{"compound": "monoclinic CsInTe2", "space_group": "C2/c", "method": "DFT (r2SCAN)", "unit-cell volume [Å³]": 2845, "number of formula units Z": 16, "volume per atom [Å³]": 44.46}
{"compound": "Cs4IO(IO3)3", "space_group": "P1", "method": "r2SCAN+rVV10", "cell volume (Z = 1) [Å³]": 392.6}